Sr2Au9Bi (space group R-3m) by DFT-r2SCAN => magnitude of e²qQ/h at the Bi site 663 MHz, highest nuclear quadrupole resonance frequency of bismuth 110 MHz
C12H15NOS (space group P-1, no. 2) by r²SCAN+rVV10 => magnitude of e²qQ/h at the N site 3.14 MHz, highest nuclear quadrupole resonance frequency of nitrogen 2.84 MHz, electric field gradient V_zz at S -23.2 ×10²¹ V/m², electric field gradient asymmetry η at the sulfur nucleus 0.78, magnitude of e²qQ/h at the S site 38.9 MHz, highest nuclear quadrupole resonance frequency of sulfur 21.3 MHz